Crystal  Space group  Functional  Distance to the convex hull [meV atom⁻¹]  Cohesive energy [eV/atom]  DOS(E$_{F}$) [per eV per atom]  Bare Sommerfeld coefficient [mJ/(mol K²)]  D$_{calc}$ [g/cm³]  Formation energy per atom including spin-orbit coupling [eV/atom]
tetragonal ZrTi$_{2}$Ta  P4/mmm  r2SCAN  57  5.70  0.90  8.48  7.93  0.052